Computed values

Formula & Symmetry & System & Method & Remark & Spectral width of the emission at room temperature (e⁻ capture, initial q = 0) [eV] \\
\hline
Ba1 Ga2 Ge2 O8 & P2$_{1}$/c, no. 14 & Mg dopant on a Ga site (MgGa), Wyckoff position 4e at (0.43, 0.08, 0.73) & r²SCAN with HSE06 band edges & further charges may be stable & 0.72 \\